{"formula": "orthorhombic AlCo2Lu2", "sg": "Immm", "xc": "DFT-r2SCAN", "nearest neighbours (Co–Co) [Å]": 2.26, "nearest neighbours (Co–Al) [Å]": 2.52, "nearest neighbours (Lu–Co) [Å]": 2.84}